Calculated properties

formula	symmetry	theory	remark	magnetic moment [μB per formula unit]
Cs₄ZnSbCl₃	No. 31	HSE06	-	0.00
GeS₄	No. 14	r2SCAN+rVV10	-	0.00
cubic K2SiF6	Fm-3m	r2SCAN+rVV10	-	0.00
TiNbSbO₆	No. 9	HSE06	-	0.00
PbEu₂I₆	No. 166	r2SCAN+rVV10	the magnetic order is undecided	14.00
C20Sb3O2F5	P1	r2SCAN	-	0.00
TiTa3O8	P2/m	PBE	another spin order may be lower	0.81
TaTiN₂	No. 25	LDA	-	0.00
GdBi₂O₄Cl	No. 123	r2SCAN	-	0.00
Y₆Al₂O	No. 225	r2SCAN	-	0.00
Pa₃Os₂RhP₃	No. 187	r2SCAN	-	0.00
SrMn₂F₆	No. 62	r2SCAN+U+rVV10	-	0.00
double perovskite Ba₂NiMoO₆	No. 225	HSEsol	not the ground state	2.0
RuNiPd	No. 42	AM05	-	0.00
YCuSn₂	No. 129	r2SCAN	-	0.00
MgFeO₂	No. 123	r2SCAN	another spin order may be lower	4.0